Computed values

## MnMo2O7 (R-3)
PET-OMat results
rise of pressure for each kelvin at fixed volume and 300 K by a learned potential: 0.98 MPa/K

## Zr2PN (P6_3/mmc, hexagonal)
PET-OMAD results
rise of pressure for each kelvin at fixed volume and 300 K by a learned potential: 4.28 MPa/K

## Hf6N (R-3, rhombohedral)
PET-OMAD results
rise of pressure for each kelvin at fixed volume and 300 K by a learned potential: 2.39 MPa/K

## LaRuPO (P4/nmm, tetragonal)
PET-MAD results
rise of pressure for each kelvin at fixed volume and 300 K by a learned potential: 2.25 MPa/K